Simulation summary

a-GeO2, Zn_Ge, arithmetic mean over sites; hybrid DFT (HSE06) (remark: this method missed its lab check; a learned potential made the glass); vertical charge transition level above the VBM, charge -1 to -2 4.74 eV; vertical charge transition level below the CBM, charge -1 to -2 0.49 eV; vertical charge transition level above the VBM, charge -2 to -1 1.75 eV; vertical charge transition level below the CBM, charge -2 to -1 3.46 eV
a-Al2O3, Re_Al, arithmetic mean over sites; hybrid DFT (HSE06) (remark: this method missed its lab check; a learned potential made the glass; often inside a band); vertical charge transition level above the VBM, charge +2 to +3 -0.66 eV; vertical charge transition level below the CBM, charge +2 to +3 6.12 eV; vertical charge transition level above the VBM, charge 0 to -1 6.09 eV; vertical charge transition level below the CBM, charge 0 to -1 -0.59 eV
a-HfSiO4, Ir_Hf, arithmetic mean over sites; hybrid DFT (HSE06) (remark: this method missed its lab check; a learned potential made the glass); vertical charge transition level above the VBM, charge -3 to -2 3.13 eV; vertical charge transition level below the CBM, charge -3 to -2 2.81 eV
amorphous ZrO2, Sr on Zr's site, mean over sites; hybrid DFT (HSE06) (remark: this method missed its lab check; a learned potential made the glass; only 3 of 6 sites gave a value); vertical charge transition level above the VBM, charge -1 to -2 3.26 eV; vertical charge transition level below the CBM, charge -1 to -2 2.02 eV